Q: What does r2SCAN+rVV10 give for SrSeBr in Cmce?
A: The interband ε2 (3 eV) is 0.13 and the interband ε2 (5 eV) is 1.5.

Q: What does r²SCAN give for Zr5TiIn4 in P4/mmm?
A: The interband ε2 (3 eV) is 16 and the interband ε2 (5 eV) is 10.

Task: estimate the r²SCAN result for MgAg2Zn6 in Immm.
Answer: interband ε2 (3 eV) 11 and interband ε2 (5 eV) 2.4

Task: estimate the r²SCAN result for ZnGa4Sn in P6/mmm.
Answer: interband ε2 (3 eV) 6.5 and interband ε2 (5 eV) 1.5

Task: estimate the r²SCAN result for YZrAs in P4/nmm.
Answer: interband ε2 (3 eV) 12 and interband ε2 (5 eV) 8.5

Q: What does r²SCAN give for AgAuZnAl in F-43m?
A: The interband ε2 (3 eV) is 14 and the interband ε2 (5 eV) is 2.5.

Q: What does r²SCAN give for LaAu2ZnAl2 in P-3m1?
A: The interband ε2 (3 eV) is 14 and the interband ε2 (5 eV) is 7.5.

Task: estimate the r²SCAN result for PuNi3-type YIr3.
Answer: interband ε2 (3 eV) 19 and interband ε2 (5 eV) 7.8

Task: estimate the r²SCAN result for YPd4CuGa2 in R-3m.
Answer: interband ε2 (3 eV) 7.9 and interband ε2 (5 eV) 6.5

Q: What does r²SCAN give for RhPd6Zn5 in Cmmm?
A: The interband ε2 (0.5 eV) is 77, the interband ε2 (0.75 eV) is 52, the interband ε2 (1 eV) is 51, the interband ε2 (1.25 eV) is 43, the interband ε2 (1.5 eV) is 31 and the interband ε2 (2 eV) is 19.

Q: What does r²SCAN give for Y2InAl in P4/mmm?
A: The interband ε2 (0.5 eV) is 11, the interband ε2 (0.75 eV) is 14, the interband ε2 (1 eV) is 24, the interband ε2 (1.25 eV) is 41, the interband ε2 (1.5 eV) is 39 and the interband ε2 (2 eV) is 27.

Q: What does r²SCAN give for BaMgAuAl2 in Imm2?
A: The interband ε2 (3 eV) is 9.7 and the interband ε2 (5 eV) is 5.4.

Task: estimate the r²SCAN result for Ta4Rh5In in P4/mmm.
Answer: interband ε2 (0.5 eV) 51, interband ε2 (0.75 eV) 24, interband ε2 (1 eV) 27, interband ε2 (1.25 eV) 23, interband ε2 (1.5 eV) 20 and interband ε2 (2 eV) 27

Task: estimate the r²SCAN result for LaAlSn in I41md.
Answer: interband ε2 (3 eV) 17 and interband ε2 (5 eV) 9.8

Q: What does r²SCAN give for La4Rh2Pd in I-42d?
A: The interband ε2 (0.5 eV) is 76, the interband ε2 (0.75 eV) is 55, the interband ε2 (1 eV) is 42, the interband ε2 (1.25 eV) is 30, the interband ε2 (1.5 eV) is 24 and the interband ε2 (2 eV) is 19.

Q: What does r2SCAN+rVV10 give for ScSnTe in P4/nmm?
A: The interband ε2 (3 eV) is 17 and the interband ε2 (5 eV) is 7.5.

Task: estimate the r²SCAN result for Sc2HfN3 in P-3m1.
Answer: interband ε2 (0.5 eV) 35, interband ε2 (0.75 eV) 6.4, interband ε2 (1 eV) 2.2, interband ε2 (1.25 eV) 0.94, interband ε2 (1.5 eV) 0.48 and interband ε2 (2 eV) 0.18

Task: estimate the r²SCAN result for ScPd6Pt in P4/mmm.
Answer: interband ε2 (0.5 eV) 91, interband ε2 (0.75 eV) 59, interband ε2 (1 eV) 40, interband ε2 (1.25 eV) 31, interband ε2 (1.5 eV) 26 and interband ε2 (2 eV) 21

Q: What does r²SCAN give for RuRh2Pt in R-3m?
A: The interband ε2 (0.5 eV) is 180, the interband ε2 (0.75 eV) is 126, the interband ε2 (1 eV) is 110, the interband ε2 (1.25 eV) is 68, the interband ε2 (1.5 eV) is 46 and the interband ε2 (2 eV) is 31.

Q: What does r²SCAN give for Bi2ZnO6 in P42/mnm?
A: The interband ε2 (0.5 eV) is 0.44, the interband ε2 (0.75 eV) is 1.4, the interband ε2 (1 eV) is 2.4, the interband ε2 (1.25 eV) is 2.6, the interband ε2 (1.5 eV) is 2.6 and the interband ε2 (2 eV) is 2.9.

Q: What does r²SCAN give for NiPdPtIn in F-43m?
A: The interband ε2 (0.5 eV) is 80, the interband ε2 (0.75 eV) is 60, the interband ε2 (1 eV) is 49, the interband ε2 (1.25 eV) is 29, the interband ε2 (1.5 eV) is 19 and the interband ε2 (2 eV) is 15.

Task: estimate the r²SCAN result for SrPd3Ge2 in Imma.
Answer: interband ε2 (3 eV) 8.6 and interband ε2 (5 eV) 7.2

Q: What does r2SCAN+rVV10 give for La2MgSb4 in P-4m2?
A: The interband ε2 (0.5 eV) is 20, the interband ε2 (0.75 eV) is 13, the interband ε2 (1 eV) is 7.5, the interband ε2 (1.25 eV) is 6.6, the interband ε2 (1.5 eV) is 7.0 and the interband ε2 (2 eV) is 9.7.

Task: estimate the r²SCAN result for Eu2O2(CN2) in P-3m1.
Answer: interband ε2 (0.5 eV) 4.7, interband ε2 (0.75 eV) 2.7, interband ε2 (1 eV) 1.8, interband ε2 (1.25 eV) 1.5, interband ε2 (1.5 eV) 0.72 and interband ε2 (2 eV) 0.85